Simulation summary

We ran DFT-r2SCAN on tetragonal ZrTiSi in I4/mmm and found that its unit cell volume is 210.7 Å³ and its number of formula units Z is 4.

When cubic Ti₄NiPt₃Si₄ in P4̄3m is calculated with PET-OMat-S (machine-learned potential), the unit cell volume is 197.2 Å³ and the number of formula units Z is 1.